Computed values

TiGeO4 (Cmmm), temperature: 300, grain: 20 / Boltzmann equation in the hybrid HSE06 / mean phonon thermal conductivity at 300 K from Boltzmann transport with the HSE06 hybrid functional: 18.79 W m-1 K-1 / lowest directional lattice thermal conductivity at 300 K from the Boltzmann transport equation with HSE06: 13.49 W m-1 K-1 / κ_L,max/κ_L,min at 300 K (HSE06, BTE): 2.01 / mean ratio of phonon linewidth to phonon frequency at 300 K from the Boltzmann equation with HSE06 force constants: 2.45 % / off-diagonal fraction κ_OD/κ_L at 300 K from phonon Boltzmann transport at the HSE06 level: 2.62 % / orientation-averaged phonon thermal conductivity at 300 K for a crystallite size of 20 nm, calculated with the HSE06 hybrid functional: 8.4 W m-1 K-1
LiGa3Al6SnAs10 (R3m), temperature: 300 / Boltzmann equation in the hybrid HSE06 / mean phonon thermal conductivity at 300 K from Boltzmann transport with the HSE06 hybrid functional: 16.35 W m-1 K-1 / smallest eigenvalue of the HSE06 κ_l tensor at 300 K: 2.62 W m-1 K-1 / lattice thermal conductivity anisotropy κ_max/κ_min at 300 K (HSE06): 8.8 / mean phonon Γ/ω (HSE06, 300 K): 0.9 % / off-diagonal fraction κ_OD/κ_L at 300 K from phonon Boltzmann transport at the HSE06 level: 1.21 %